Computed values

Compound & Space group & Theory & Remark & Net moment [μB/formula unit] \\
\hline
Bi$_{2}$AlFeO$_{6}$ & R3, No. 146 & DFT-PBEsol & other calculations of this phase find no net moment & 5.00 \\
ZrFePt2 & I4/mmm & DFT (r2SCAN) & - & 2.75 \\